DFT results

| compound | symmetry | system | method | band gap calculated with the PBEsol functional [eV] | experiment |
|---|---|---|---|---|---|
| HfTiO4 | #18 | compare: mixture | PBEsol | 2.73 | HfTiO4 (orthorhombic, Pbcn): optical gap = 3.42 eV (film, annealed, indirect allowed transition, XPS Hf:Ti 0.38:0.62, optical absorption) |